Computed values

| Crystal | Symmetry | Theory | Highest polar longitudinal frequency [cm-1] |
|---|---|---|---|
| trigonal SrNbVO6 | P3 | r2SCAN | 838 |
| orthorhombic Sr2MgS3 | Pnma | r2SCAN | 405 |